Simulation summary

| Formula | Symmetry | Method | Result |
|---|---|---|---|
| Al2Cl8Yb | I41/acd, tetragonal | r²SCAN+rVV10 | average Bader charge of Yb 1.62 e; average Bader charge of Al 2.46 e; average Bader charge of Cl -0.82 e |
| PtZr | P4/nmm, tetragonal | DFT (r2SCAN) | bulk modulus K 140 GPa |